Simulation summary

With r²SCAN, we obtain for NdAgAs2 (Pnma, No. 62) an ε_2^inter(0.5 eV) of 10, an ε_2^inter(0.75 eV) of 11, an ε_2^inter(1 eV) of 11, an ε_2^inter(1.25 eV) of 15, an ε_2^inter(1.5 eV) of 18 and an ε_2^inter(2 eV) of 17.

Calculations on Zr3TiN4 (R-3m) with r²SCAN yield an ε_2^inter(0.5 eV) of 55, an ε_2^inter(0.75 eV) of 14, an ε_2^inter(1 eV) of 6.0, an ε_2^inter(1.25 eV) of 3.5, an ε_2^inter(1.5 eV) of 2.4 and an ε_2^inter(2 eV) of 1.5.

Calculations on Y3Ir2Ge3 (Cmcm, No. 63) with r²SCAN yield an ε_2^inter(3 eV) of 13 and an ε_2^inter(5 eV) of 9.0.

Calculations on Cs2HgBr (Cmcm) with r²SCAN+rVV10 yield an ε_2^inter(3 eV) of 0.74 and an ε_2^inter(5 eV) of 1.3.

With r²SCAN, we obtain for Rh2Zn2Ge (P4/mbm) an ε_2^inter(0.5 eV) of 36, an ε_2^inter(0.75 eV) of 19, an ε_2^inter(1 eV) of 13, an ε_2^inter(1.25 eV) of 7.6, an ε_2^inter(1.5 eV) of 8.3 and an ε_2^inter(2 eV) of 13.

With r²SCAN, we obtain for La2AgGa4Al3 (P-4m2) an ε_2^inter(3 eV) of 17 and an ε_2^inter(5 eV) of 7.1.

Calculations on Sr2YPd3Sb4 (P-4m2, No. 115) with r²SCAN+rVV10 yield an ε_2^inter(3 eV) of 10 and an ε_2^inter(5 eV) of 8.2.

With r²SCAN, we obtain for Pd8Au2As (P4/mmm, No. 123) an ε_2^inter(0.5 eV) of 97, an ε_2^inter(0.75 eV) of 66, an ε_2^inter(1 eV) of 41, an ε_2^inter(1.25 eV) of 31, an ε_2^inter(1.5 eV) of 24 and an ε_2^inter(2 eV) of 19.